DFT results

At the PBEsol+DMFT level, Ti₂AlN (No. 166) shows a largest lasting moment of a d shell in the paramagnet of 0.122 μB, a largest instantaneous moment of a d shell of 1.552 μB and a mass enhancement of the quasiparticles of 1.194. At the PBEsol+DMFT level, Cr₃Co (No. 47) shows a largest lasting moment of a d shell in the paramagnet of 0.258 μB, a largest instantaneous moment of a d shell of 2.001 μB and a mass enhancement of the quasiparticles of 1.389. At the PBEsol+DMFT level, FePt3 (Cmcm) (remark: not the ground state) shows a largest lasting moment of a d shell in the paramagnet of 2.827 μB and a largest instantaneous moment of a d shell of 2.985 μB. At the PBEsol+DMFT level, MnCo₂Al₂Ga₂ (No. 99) (superlattice, 1/1 stacking) shows a largest lasting moment of a d shell in the paramagnet of 1.519 μB, a largest instantaneous moment of a d shell of 2.335 μB and a mass enhancement of the quasiparticles of 2.624. At the PBEsol+DMFT level, MgCr3VSe8 (R3m) (on the lattice of MgCr3VS8) shows a largest lasting moment of a d shell in the paramagnet of 3.009 μB and a largest instantaneous moment of a d shell of 3.265 μB. According to PBEsol+DMFT, Ru₂NiSn₃ (No. 65) (at the lattice parameters of Fe₂NiSn₃) has a largest lasting moment of a d shell in the paramagnet of 0.337 μB, a largest instantaneous moment of a d shell of 1.491 μB and a mass enhancement of the quasiparticles of 1.393. According to PBEsol+DMFT, CrAl3 (I4/mmm) has a largest lasting moment of a d shell in the paramagnet of 1.704 μB and a largest instantaneous moment of a d shell of 2.506 μB. At the PBEsol+DMFT level, the (100) surface of Co2NiCu (I-4m2) (3.5 Å film) shows a largest lasting moment of a d shell in the paramagnet of 1.337 μB, a largest instantaneous moment of a d shell of 1.756 μB and a mass enhancement of the quasiparticles of 3.521. According to PBEsol+DMFT, Cr₃MnSe₈ (No. 166) ((0001)-plane biaxial strain: -1.5%) has a largest lasting moment of a d shell in the paramagnet of 3.012 μB and a largest instantaneous moment of a d shell of 3.276 μB. According to PBEsol+DMFT, WAgCoCu (F-43m) has a largest lasting moment of a d shell in the paramagnet of 0.626 μB, a largest instantaneous moment of a d shell of 1.542 μB and a mass enhancement of the quasiparticles of 1.582. According to PBEsol+DMFT, FeSeO (No. 14) (remark: doubtful: the result may owe much to the strain of another method's geometry) has a largest lasting moment of a d shell in the paramagnet of 0.158 μB. According to PBEsol+DMFT, MoAlB4 (P6/mmm) has a largest lasting moment of a d shell in the paramagnet of 0.133 μB, a largest instantaneous moment of a d shell of 1.716 μB and a mass enhancement of the quasiparticles of 1.086. According to PBEsol+DMFT, PtCo₄Ni₃ (No. 25) has a largest lasting moment of a d shell in the paramagnet of 1.186 μB, a largest instantaneous moment of a d shell of 1.727 μB and a mass enhancement of the quasiparticles of 2.535. At the PBEsol+DMFT level, Ca₂Ni₄B₄ON (No. 65) shows a largest lasting moment of a d shell in the paramagnet of 0.039 μB, a largest instantaneous moment of a d shell of 1.043 μB and a mass enhancement of the quasiparticles of 1.156. At the PBEsol+DMFT level, Co₅Ge₃ (No. 65) ((010)-plane biaxial strain: +1.2%) shows a largest lasting moment of a d shell in the paramagnet of 0.414 μB, a largest instantaneous moment of a d shell of 1.443 μB and a mass enhancement of the quasiparticles of 1.620. According to PBEsol+DMFT, Co₄Al₃Si (No. 123) (pressurized to 2.5 GPa) has a largest lasting moment of a d shell in the paramagnet of 0.246 μB, a largest instantaneous moment of a d shell of 1.321 μB and a mass enhancement of the quasiparticles of 1.480. At the PBEsol+DMFT level, MnPdNiGa (No. 119) ((001)-plane biaxial strain: +2%, cell clamped out of plane) shows a largest lasting moment of a d shell in the paramagnet of 3.683 μB and a largest instantaneous moment of a d shell of 3.808 μB. At the PBEsol+DMFT level, RuPdNi₂B₂ (No. 42) shows a largest lasting moment of a d shell in the paramagnet of 0.172 μB, a largest instantaneous moment of a d shell of 1.527 μB and a mass enhancement of the quasiparticles of 1.332. At the PBEsol+DMFT level, Cr substituting for Bi (Cr_Bi) (6-fold site) in laitakarite (Bi₄Se₃) (substituted fraction x = 1/16) shows a largest lasting moment of a d shell in the paramagnet of 4.509 μB and a largest instantaneous moment of a d shell of 4.567 μB. At the PBEsol+DMFT level, SrCa₂LaRh (No. 123) shows a largest lasting moment of a d shell in the paramagnet of 0.006 μB, a largest instantaneous moment of a d shell of 1.021 μB and a mass enhancement of the quasiparticles of 1.006. At the PBEsol+DMFT level, LaMn2SiN (Cmcm) shows a largest lasting moment of a d shell in the paramagnet of 3.553 μB and a largest instantaneous moment of a d shell of 3.762 μB. According to PBEsol+DMFT, Mn₃Sn₂Se₂ (No. 166) (at the lattice parameters of Mn₃Sn₂S₂) has a largest lasting moment of a d shell in the paramagnet of 2.088 μB and a largest instantaneous moment of a d shell of 2.673 μB. At the PBEsol+DMFT level, RuAl₂ (No. 70) shows a largest lasting moment of a d shell in the paramagnet of 0.027 μB and a largest instantaneous moment of a d shell of 1.403 μB. According to PBEsol+DMFT, MgTi₂B₆ (No. 191) has a largest lasting moment of a d shell in the paramagnet of 0.045 μB, a largest instantaneous moment of a d shell of 1.550 μB and a mass enhancement of the quasiparticles of 1.078.